Ir3Ru in Imm2 was studied in PBEsol+DMFT, where its electronic heat capacity coefficient γ equals 10.616 mJ/(mol K²).
Within PBEsol+DMFT, tetragonal GeNi2Pd2Si in P4/mmm is found to have an electronic heat capacity coefficient γ of 6.378 mJ/(mol K²).